Calculated properties

Task: estimate the PET-OMAD-S (machine-learned potential) result for Sn3Te2I2 in C2/m.
Answer: volume of the conventional unit cell (Z = 2) 504.4 Å³

Q: What does PET-OMat-S (machine-learned potential) give for titanium(II) bromide in Fm-3m?
A: The volume of the conventional unit cell (Z = 4) is 297.6 Å³ and the volume per atom is 24.80 Å³.

Q: What does r²SCAN give for orthorhombic VCaO3?
A: The volume of the conventional unit cell is 213.0 Å³ and the number of atoms in the cell is 20.

Q: What does HSE06 give for Al2PAs in I-42d?
A: The volume of the conventional unit cell is 346.9 Å³, the number of formula units Z is 4 and the volume per atom is 21.68 Å³.

Q: What does r²SCAN give for TbNaSi2O6 in P-1?
A: The volume of the conventional unit cell is 423.9 Å³ and the number of formula units Z is 3.

Q: What does r²SCAN+D3(BJ) give for NbPtSSe3 in P3m1?
A: The volume of the conventional unit cell is 128.9 Å³, the number of atoms in the cell is 6 and the volume per atom is 21.48 Å³.

Q: What does r²SCAN give for Au6Ca5Si4 in Cm?
A: The volume of the conventional unit cell (Z = 4) is 1232 Å³.

Q: What does r²SCAN give for NbVNiPt in Pmmm?
A: The volume of the conventional unit cell (4 atoms) is 56.00 Å³ and the volume per atom is 14.00 Å³.

Task: estimate the GFN1-xTB (tight binding) result for GeSi5C6 in P3m1.
Answer: volume of the conventional unit cell 137.3 Å³ and number of atoms in the cell 12

Task: estimate the GFN1-xTB (tight binding) result for SnSi4C3Ge2 in Imm2.
Answer: volume of the conventional unit cell 326.7 Å³ and number of atoms in the cell 20

Q: What does r²SCAN give for EuPd2In7 in I4/mmm?
A: The volume of the conventional unit cell is 467.4 Å³ and the number of atoms in the cell is 20.

Task: estimate the r²SCAN+rVV10 result for Ni2Te4I in C2/m.
Answer: volume of the conventional unit cell (Z = 4) 730.8 Å³